Computed values

[DFT (PBEsol)] Pt (space group Fm-3m): bulk modulus B = 290 GPa; vs experiment: bulk modulus = 276 GPa (fcc)